VWBC in Pm, monoclinic / PBEsol+DMFT / electronic heat capacity coefficient γ: 5.896 mJ/(mol K²)
InPd4BiSb2 in Cm, monoclinic, Cm order / PBEsol+DMFT / electronic heat capacity coefficient γ: 6.488 mJ/(mol K²)
Ba4Pt2Br in R-3m, rhombohedral / r2SCAN+rVV10, harmonic / top of the phonon spectrum by r2SCAN: 118 cm⁻¹ / vibrational entropy at 298 K by r2SCAN: 366.8 J/(mol K) / frequency of the most imaginary phonon by r2SCAN with dispersion forces (negative, or 0 if there is none): 0 cm⁻¹
NbO-type tungsten mononitride (WN) / PET-OMAD-S (machine-learned potential) / lowest optical phonon at the zone centre (negative if imaginary): 130.8 cm⁻¹ / mean linear thermal expansion coefficient at 300 K: 3.671 10⁻⁶/K / mean Grüneisen parameter at 300 K: 1.435 / heat capacity at constant pressure at 300 K: 37.46 J/(mol K) / entropy at 298.15 K: 41.56 J/(mol K)
Ni2MnGeO6 in R3, rhombohedral / r2SCAN+U / isochoric heat capacity (50 K): 11 J/(mol K) / isochoric heat capacity (100 K): 53 J/(mol K) / isochoric heat capacity (200 K): 136 J/(mol K) / isochoric heat capacity (298 K): 182 J/(mol K) / isochoric heat capacity (600 K): 229 J/(mol K) / isochoric heat capacity (1000 K): 242 J/(mol K)
a-Al2O3–Ta2O5–TiO2 (31.2 mol% Al2O3, 28.8 mol% Ta2O5, 40 mol% TiO2) / r2SCAN+rVV10 (remark: a learned potential made the glass) / vibrational entropy at 300 K: 2.07 k_B per atom / zero-point energy: 79.3 meV/atom
Ag3PuBr2F6 in C2/m / r2SCAN meta-GGA / energy above hull: 67 meV/atom / cohesive energy: 3.70 eV/atom / states at Fermi level: 0.71 per eV per atom / unenhanced Sommerfeld coefficient: 20.2 mJ/(mol K²) / density: 5.89 g/cm³ / formation energy with spin-orbit coupling: -2.075 eV/atom
Fe3Al in I4/mmm / r2SCAN meta-GGA / energy above hull: 30 meV/atom / cohesive energy: 4.55 eV/atom / states at Fermi level: 0.53 per eV per atom / unenhanced Sommerfeld coefficient: 5.00 mJ/(mol K²) / density: 6.66 g/cm³ [lab value: Fe3Al (Fm-3m): density 6.72 g/cm³]
CsFe3(SeO3)2F6 in P-3m1, trigonal / r2SCAN+U / vibrational entropy (50 K): 47 J/(mol K) / vibrational entropy (100 K): 137 J/(mol K) / vibrational entropy (200 K): 304 J/(mol K) / vibrational entropy (298 K): 437 J/(mol K) / vibrational entropy (600 K): 713 J/(mol K) / vibrational entropy (1000 K): 932 J/(mol K)
YCuIn3 in I4mm / r2SCAN meta-GGA / energy above hull: 76 meV/atom / cohesive energy: 3.39 eV/atom / states at Fermi level: 0.20 per eV per atom / unenhanced Sommerfeld coefficient: 2.35 mJ/(mol K²) / density: 7.30 g/cm³
Hf2ZrGaN in Cmcm, orthorhombic / r2SCAN meta-GGA / energy above hull: 5 meV/atom / cohesive energy: 6.35 eV/atom / states at Fermi level: 0.49 per eV per atom / unenhanced Sommerfeld coefficient: 5.75 mJ/(mol K²) / density: 10.65 g/cm³ / formation energy with spin-orbit coupling: -1.146 eV/atom
Hf5Pd in P4/mmm, tetragonal / PBEsol+DMFT / electronic heat capacity coefficient γ: 12.702 mJ/(mol K²)
Sr2Pd3Sn2 in C2/m, monoclinic / r2SCAN meta-GGA / energy above hull: 80 meV/atom / cohesive energy: 3.89 eV/atom / states at Fermi level: 0.30 per eV per atom / unenhanced Sommerfeld coefficient: 4.90 mJ/(mol K²) / density: 7.04 g/cm³ / formation energy with spin-orbit coupling: -0.688 eV/atom
Ca2Pt3Al9 in Cmcm, orthorhombic / r2SCAN meta-GGA / isochoric heat capacity (50 K): 57 J/(mol K) / isochoric heat capacity (100 K): 161 J/(mol K) / isochoric heat capacity (200 K): 273 J/(mol K) / isochoric heat capacity (298 K): 311 J/(mol K) / isochoric heat capacity (600 K): 339 J/(mol K) / isochoric heat capacity (1000 K): 346 J/(mol K)
NiSiP2 in P-4m2, tetragonal, C222 order / PBEsol+DMFT / electronic heat capacity coefficient γ: 4.736 mJ/(mol K²)
vacancy-ordered double perovskite rubidium hexachlorotellurate(IV) (Rb2TeCl6) in Fm-3m, cubic / r2SCAN+rVV10 / isochoric heat capacity (50 K): 115.2 J/(mol K) / isochoric heat capacity (100 K): 171.9 J/(mol K) / isochoric heat capacity (200 K): 206.1 J/(mol K) / isochoric heat capacity (298 K): 216.0 J/(mol K) / isochoric heat capacity (600 K): 222.3 J/(mol K) / isochoric heat capacity (1000 K): 224.1 J/(mol K)
BaCaZnP2 in Cmc21, orthorhombic / r2SCAN+rVV10 / vibrational entropy (50 K): 18.0 J/(mol K) / vibrational entropy (100 K): 56.0 J/(mol K) / vibrational entropy (200 K): 120.5 J/(mol K) / vibrational entropy (298 K): 165.0 J/(mol K) / vibrational entropy (600 K): 249.0 J/(mol K) / vibrational entropy (1000 K): 312.0 J/(mol K)
Ti4AuSbN2 in P-6m2 / r2SCAN meta-GGA / energy above hull: 121 meV/atom / cohesive energy: 5.43 eV/atom / states at Fermi level: 0.96 per eV per atom / unenhanced Sommerfeld coefficient: 18.16 mJ/(mol K²) / density: 8.03 g/cm³ / formation energy with spin-orbit coupling: -1.149 eV/atom
HfMoFe in Imma, orthorhombic / r2SCAN meta-GGA / energy above hull: 129 meV/atom / cohesive energy: 5.63 eV/atom / states at Fermi level: 0.68 per eV per atom / unenhanced Sommerfeld coefficient: 4.83 mJ/(mol K²) / density: 11.28 g/cm³ / formation energy with spin-orbit coupling: -0.085 eV/atom
Sc12MgCo6 in Im-3, cubic / r2SCAN meta-GGA / energy above hull: 89 meV/atom / cohesive energy: 4.24 eV/atom / states at Fermi level: 0.92 per eV per atom / unenhanced Sommerfeld coefficient: 41.2 mJ/(mol K²) / density: 4.13 g/cm³
ZrRuGa in Imma, orthorhombic / PBEsol+DMFT / electronic heat capacity coefficient γ: 7.965 mJ/(mol K²)
Ba2BiCmO6 in P21/c, monoclinic / r2SCAN meta-GGA / isochoric heat capacity (50 K): 0.78 k_B per atom / isochoric heat capacity (100 K): 1.53 k_B per atom / isochoric heat capacity (200 K): 2.27 k_B per atom / isochoric heat capacity (298 K): 2.60 k_B per atom / isochoric heat capacity (600 K): 2.89 k_B per atom / isochoric heat capacity (1000 K): 2.96 k_B per atom
Yb2CoOsO6 in P-1 / r2SCAN+U / energy above hull: 54 meV/atom / states at Fermi level: 0.96 per eV per atom / unenhanced Sommerfeld coefficient: 22.6 mJ/(mol K²) / density: 9.83 g/cm³ / formation energy with spin-orbit coupling: -2.357 eV/atom
La2MgPt3Ge4 in P-4m2, tetragonal / r2SCAN meta-GGA / energy above hull: 13 meV/atom / cohesive energy: 5.19 eV/atom / states at Fermi level: 0.39 per eV per atom / unenhanced Sommerfeld coefficient: 9.1 mJ/(mol K²) / density: 9.81 g/cm³ / formation energy with spin-orbit coupling: -0.969 eV/atom